DFT results

Calculations on Rb2CdGeTe4 (space group #121) with r²SCAN yield a cell volume of 580.6 Å³ and a number of atoms in the cell of 16.
With r2SCAN0, we obtain for Ba24Sr7PrO32 (space group #160) a cell volume (hexagonal axes) of 3855 Å³, a number of formula units Z of 3 and a volume per atom of 20.08 Å³.